Computed values

| Formula | Space group | Functional | Remark | Result |
|---|---|---|---|---|
| MnCo3Si4 | R3 | r²SCAN | - | magnetic moment 2.01 μB per formula unit |
| monoclinic Ba₈PdGa₂ | No. 12 | r²SCAN | - | magnetic moment 0.00 μB/formula unit |
| orthorhombic GdAgMg₁₄Se₁₆ | No. 42 | r²SCAN | the magnetic order is undecided | total magnetic moment 1.00 μB/formula unit |
| tetragonal La₂ReO₅ | No. 87 | r²SCAN | - | total magnetization 0.00 μB per formula unit |
| tetragonal Hf₂TaBi | No. 129 | r²SCAN | - | magnetic moment 0.00 μB/formula unit |
| TlMgF₃ fluoroperovskite | - | r²SCAN | - | magnetic moment 0.00 μB per formula unit |
| FeRuRhGa | F-43m | r²SCAN | - | net magnetic moment 4.19 μB/formula unit |
| orthorhombic RbCuTe₂Se₂ | No. 19 | r²SCAN | - | magnetic moment 0.00 μB/formula unit |
| orthorhombic Cs₂AuSn₂ | No. 63 | r²SCAN | - | total spin moment per formula unit 0.00 μB |
| trigonal Fe₂Ga₃ | No. 164 | HSE | other calculations of this phase find no net moment | total spin moment 4.94 μB/formula unit |
| TiVO4 | Cmcm | WC | another spin order may be lower | net moment 0.87 μB/formula unit |
| LaSbN2 | Cc | r²SCAN | - | total magnetization 0.00 μB per formula unit |
| monoclinic Mo₃CrCo₂B₄ | No. 5 | r²SCAN | - | total magnetic moment per formula unit 0.68 μB |
| triclinic BaGa₂GeS₆ | No. 1 | r2SCAN+rVV10 | - | net moment 0.00 μB/formula unit |
| hexagonal ErPdTl | No. 189 | r²SCAN | 4f moments left out | net moment 0.00 μB/formula unit |
| hexagonal Cs₂Au₃Si₄O₈ | No. 191 | r²SCAN | - | M_tot per f.u. 0.00 μ_B |
| rhombohedral LaUO₄ | No. 166 | r2SCAN+U | - | net magnetic moment 0.00 μB per formula unit |
| CrAsO4 | Pnma | r2SCAN+U | the magnetic order is undecided | total magnetic moment 3.0 μB per formula unit |
| rhombohedral SrVF₆ | No. 166 | AM05 | another spin order may be lower | net moment per formula unit 1.00 μB |
| tetragonal TiV₃O | No. 99 | r²SCAN | - | total magnetization 0.00 μB per formula unit |
| monoclinic Sr₁₁Cd₆Sb₁₂ | No. 12 | r²SCAN | - | net moment per formula unit 0.00 μB |
| monoclinic KOH·4H₂O | No. 8 | optB86b-vdW | - | total magnetic moment 0.00 μB per formula unit |
| tetragonal CsPd₂Si₂ | No. 139 | r²SCAN | - | magnetic moment 0.00 μB per formula unit |
| monoclinic Ag₂Cr₃NbS₈ | No. 10 | r²SCAN | - | magnetic moment per formula unit 0.00 μB |
| tetragonal TiGeSb | No. 129 | r²SCAN | - | magnetic moment 0.00 μB/formula unit |
| Sb2O2(SO3) | Aem2 | r2SCAN+rVV10 | - | total magnetic moment per formula unit 0.00 μB |
| rhombohedral AcBiNi₂O₆ | No. 146 | r2SCAN+U | - | net moment 0.00 μB/formula unit |
| orthorhombic AcCdIn₂ | No. 62 | r²SCAN | - | total spin moment per formula unit 0.00 μB |
| melilite-type Ba₂CoGe₂O₇ | - | PBE+U | - | magnetic moment per formula unit 0.00 μB |
| FeNi12In3 | P4/mmm | r²SCAN | - | magnetic moment per formula unit 8.21 μB |
| tetragonal Y₄Ni₂CdSn | No. 140 | BEEF-vdW | - | total magnetic moment 0.00 μB per formula unit |
| rhombohedral TiAu₃ | No. 166 | GGA-PBEsol | another spin order may be lower | magnetic moment per formula unit 1.68 μB |